{"compound": "D024 TiPd3", "space_group": "P63/mmc", "method": "DFT (r2SCAN)", "resistivity × MFP, worst axis [×10⁻¹⁶ Ω m²]": 45.1}
{"compound": "Mg₃RhIn₃", "space_group": "C2/m, #12", "method": "DFT (r2SCAN)", "resistivity × MFP, worst axis [×10⁻¹⁶ Ω m²]": 29.0}
{"compound": "La2Mg5", "space_group": "Ibam", "method": "DFT (r2SCAN)", "resistivity × MFP, worst axis [×10⁻¹⁶ Ω m²]": 50.1}
{"compound": "LaCo5Ga7", "space_group": "Imm2", "method": "DFT (r2SCAN)", "resistivity × MFP, worst axis [×10⁻¹⁶ Ω m²]": 24.2, "spin polarisation of the current [%]": 65}
{"compound": "Sr₂MgPt₄Al₃", "space_group": "P4̄m2, #115", "method": "DFT (r2SCAN)", "resistivity × MFP, worst axis [×10⁻¹⁶ Ω m²]": 23.3}
{"compound": "Sr₂CrPd₃As₄", "space_group": "P4̄m2, #115", "method": "DFT (r2SCAN)", "resistivity × MFP, worst axis [×10⁻¹⁶ Ω m²]": 99.9}
{"compound": "YPd₃In₂", "space_group": "Pnma, #62", "method": "DFT (r2SCAN)", "resistivity × MFP, worst axis [×10⁻¹⁶ Ω m²]": 37.3}
{"compound": "CsRbReS₄", "space_group": "P2₁/m, #11", "method": "r2SCAN+rVV10", "resistivity × MFP, worst axis [×10⁻¹⁶ Ω m²]": 210, "spin polarisation of the current [%]": 100}
{"compound": "TiFeRh₆", "space_group": "P4/mmm, #123", "method": "DFT (r2SCAN)", "resistivity × MFP, worst axis [×10⁻¹⁶ Ω m²]": 11.0}
{"compound": "Ti8CrSb2", "space_group": "Immm", "method": "DFT (r2SCAN)", "resistivity × MFP, worst axis [×10⁻¹⁶ Ω m²]": 38.4}
{"compound": "CaNiIr₂Al₄", "space_group": "R3̄m, #166", "method": "DFT (r2SCAN)", "resistivity × MFP, worst axis [×10⁻¹⁶ Ω m²]": 47.2, "spin polarisation of the current [%]": 24}
{"compound": "MgHfPt2Al2", "space_group": "P-3m1", "method": "DFT (r2SCAN)", "resistivity × MFP, worst axis [×10⁻¹⁶ Ω m²]": 13.2}
{"compound": "RhZn₄Ga", "space_group": "C2/c, #15", "method": "DFT (r2SCAN)", "resistivity × MFP, worst axis [×10⁻¹⁶ Ω m²]": 24.9}
{"compound": "ordered Hf₀.₅Zr₀.₅P", "space_group": "P3̄m1, #164", "method": "DFT (r2SCAN)", "resistivity × MFP, worst axis [×10⁻¹⁶ Ω m²]": 40.9}
{"compound": "Sc₄CoPt₂Zn", "space_group": "R3̄m, #166", "method": "DFT (r2SCAN)", "resistivity × MFP, worst axis [×10⁻¹⁶ Ω m²]": 18.8}
{"compound": "Sc₁₄ZrAl", "space_group": "Amm2, #38", "method": "DFT (r2SCAN)", "resistivity × MFP, worst axis [×10⁻¹⁶ Ω m²]": 62.4, "spin polarisation of the current [%]": 18}